Calculated properties

formula & space group & functional & result \\
\hline
Y$_{2}$Co$_{3}$Al & P6$_{3}$/mmc, no. 194 & r²SCAN & energy above hull 37 meV/atom; cohesive energy 4.56 eV/atom; states at Fermi level 0.59 per eV per atom; unenhanced Sommerfeld coefficient 8.34 mJ/(mol K²); density 6.30 g/cm³ \\
KSrCu2Cl6 & P-1 & r²SCAN+rVV10 & energy above hull 104 meV/atom; cohesive energy 3.52 eV/atom; states at Fermi level 0.93 per eV per atom; unenhanced Sommerfeld coefficient 21.9 mJ/(mol K²); density 2.67 g/cm³ \\
Y$_{6}$FeSn$_{2}$ & P$\bar{6}$2m, no. 189 & r²SCAN & energy above hull 42 meV/atom; cohesive energy 4.46 eV/atom; states at Fermi level 0.32 per eV per atom; unenhanced Sommerfeld coefficient 6.75 mJ/(mol K²); density 5.45 g/cm³; formation energy with spin-orbit coupling -0.475 eV/atom \\
tetragonal perovskite SrCrO$_{3}$ & - & r²SCAN+U & energy above hull 46 meV/atom; states at Fermi level 0.57 per eV per atom; unenhanced Sommerfeld coefficient 6.70 mJ/(mol K²); density 5.60 g/cm³ \\
Mn2CuAu6 & P42/mnm & r²SCAN & energy above hull 10 meV/atom; cohesive energy 3.64 eV/atom; states at Fermi level 0.31 per eV per atom; unenhanced Sommerfeld coefficient 6.57 mJ/(mol K²); density 15.33 g/cm³; formation energy with spin-orbit coupling -0.218 eV/atom \\
Mg$_{3}$PdPt$_{2}$Ga$_{3}$ & P$\bar{6}$2m, no. 189 & r²SCAN & energy above hull 34 meV/atom; cohesive energy 3.92 eV/atom; states at Fermi level 0.31 per eV per atom; unenhanced Sommerfeld coefficient 6.57 mJ/(mol K²); density 8.80 g/cm³; formation energy with spin-orbit coupling -0.670 eV/atom \\
Ba$_{3}$Ni$_{4}$Ga$_{2}$ & C2/m, no. 12 & r²SCAN & energy above hull 69 meV/atom; cohesive energy 3.59 eV/atom; states at Fermi level 0.64 per eV per atom; unenhanced Sommerfeld coefficient 13.50 mJ/(mol K²); density 6.21 g/cm³ \\
RaMnBi$_{2}$ & I4/mmm, no. 139 & r²SCAN+rVV10 & energy above hull 0.0 meV/atom; cohesive energy 3.15 eV/atom; states at Fermi level 0.16 per eV per atom; unenhanced Sommerfeld coefficient 1.52 mJ/(mol K²); density 8.50 g/cm³; formation energy with spin-orbit coupling -0.587 eV/atom \\
Ca2MgPt2Ge3 & Cm & r²SCAN & energy above hull 70 meV/atom; cohesive energy 4.38 eV/atom; states at Fermi level 0.33 per eV per atom; unenhanced Sommerfeld coefficient 6.24 mJ/(mol K²); density 7.61 g/cm³; formation energy with spin-orbit coupling -0.759 eV/atom \\
Eu3Zr(PO4)4 & Cm & r²SCAN & energy above hull 0.0 meV/atom; cohesive energy 6.01 eV/atom; states at Fermi level 0.58 per eV per atom; unenhanced Sommerfeld coefficient 32.9 mJ/(mol K²); density 5.19 g/cm³ \\
CoIr$_{2}$Ga$_{4}$ & R$\bar{3}$m, no. 166 & r²SCAN & energy above hull 42 meV/atom; cohesive energy 4.72 eV/atom; states at Fermi level 0.40 per eV per atom; unenhanced Sommerfeld coefficient 6.58 mJ/(mol K²); density 11.67 g/cm³; formation energy with spin-orbit coupling -0.375 eV/atom \\
CrZn$_{8}$ & I4/mmm, no. 139 & r²SCAN & energy above hull 46 meV/atom; cohesive energy 1.69 eV/atom; states at Fermi level 0.25 per eV per atom; unenhanced Sommerfeld coefficient 5.22 mJ/(mol K²); density 7.50 g/cm³ \\